Simulation summary

With r2SCAN meta-GGA, we obtain for CuGa2AsTe2 [I-4m2] a unit cell volume (12 atoms) of 308.8 Å³ and a volume per atom of 25.73 Å³.

With PET-OMat-S (machine-learned potential), we obtain for GaRhRuTa [F4̄3m] a unit cell volume of 241.0 Å³, a number of atoms in the cell of 16 and a volume per atom of 15.06 Å³.

Calculations on In [R3̄m] with r2SCAN meta-GGA yield a unit cell volume (hexagonal axes) of 1178 Å³ and a number of atoms in the cell of 36.

With r2SCAN meta-GGA, we obtain for W3Si5B [Cmcm] a unit cell volume (Z = 4) of 453.2 Å³.

Calculations on Ga₂ZnSeS₃ [Cm] with PET-OMat-S+D3(BJ) (machine-learned potential) yield a unit cell volume of 296.7 Å³ and a number of formula units Z of 2.

Calculations on Pd₃Y₂Zn [P4/mmm] with r2SCAN+SOC yield a unit cell volume (6 atoms) of 113.8 Å³.

Calculations on MoBr3 [R-3c] with r2SCAN meta-GGA (remark: not the ground state) yield a unit cell volume (hexagonal axes) of 650.6 Å³, a number of atoms in the cell of 24 and a volume per atom of 27.11 Å³.

With MACE-MPA-0 (machine-learned potential), we obtain for TaSn2GeO8 [I-42m] a unit cell volume (24 atoms) of 272.4 Å³.

With WC, we obtain for PbGeP₂ [I4̄2d] a unit cell volume (16 atoms) of 368.3 Å³ and a volume per atom of 23.02 Å³.

Calculations on WHfN₂ [P6̄m2] with r2SCAN meta-GGA yield a unit cell volume (Z = 1) of 43.81 Å³.

With PET-OMAD-S (machine-learned potential), we obtain for γ-Y2Si2O7 [P21/c] a unit cell volume (22 atoms) of 282.1 Å³ and a volume per atom of 12.82 Å³.

With PET-OMat-S (machine-learned potential), we obtain for TlScTe₂ [R3̄m] a unit cell volume (hexagonal axes, Z = 3) of 386.3 Å³.